{"compound": "trigonal CdZnTe2 (cadmium zinc telluride)", "space_group": "P3m1, trigonal", "method": "Stillinger-Weber (force field)", "unit-cell volume [Å³]": 124.1, "number of atoms in the cell": 4}
{"compound": "tetragonal intermetallic Hf2ZrAg", "space_group": "P4/mmm, tetragonal", "method": "PBEsol", "unit-cell volume [Å³]": 81.62, "number of formula units Z": 1}
{"compound": "tetragonal GaAl2P3 (gallium aluminum phosphide)", "space_group": "I-4m2, tetragonal", "method": "GFN1-xTB (tight binding)", "unit-cell volume [Å³]": 261.2, "number of formula units Z": 2}
{"compound": "SrIn6", "space_group": "P4/nbm", "method": "r²SCAN+rVV10", "unit-cell volume (Z = 2) [Å³]": 387.5, "volume per atom [Å³]": 27.68}
{"compound": "ZnWN2", "space_group": "P63/mmc", "method": "PBEsol", "unit-cell volume (8 atoms) [Å³]": 78.27}
{"compound": "Zn4WO7", "space_group": "F-43m", "method": "LDA", "remark": "doubtful", "unit-cell volume (Z = 4) [Å³]": 605.2}
{"compound": "rhombohedral Y2SiTe", "space_group": "R-3m, rhombohedral", "method": "r2SCAN", "unit-cell volume (hexagonal axes) [Å³]": 331.2, "number of atoms in the cell": 12, "volume per atom [Å³]": 27.60}
{"compound": "trigonal GaAl2N3 (gallium aluminum nitride)", "space_group": "P3m1, trigonal", "method": "PBEsol", "unit-cell volume [Å³]": 64.66, "number of formula units Z": 1}
{"compound": "Cr(Se2O5)(HSeO3)", "space_group": "P21/c", "method": "r²SCAN+U", "unit-cell volume [Å³]": 710.3, "number of atoms in the cell": 52}
{"compound": "orthorhombic intermetallic LaCoCu", "space_group": "Pnma, orthorhombic", "method": "PBE", "unit-cell volume [Å³]": 220.4, "number of atoms in the cell": 12}
{"compound": "zinc-blende GaSb", "space_group": "F-43m", "method": "SevenNet-0 (machine-learned potential)", "unit-cell volume [Å³]": 240.4, "number of formula units Z": 4}
{"compound": "monoclinic intermetallic Mn3Co2Ni7", "space_group": "P2/m, monoclinic", "method": "PBEsol", "unit-cell volume (Z = 1) [Å³]": 127.5}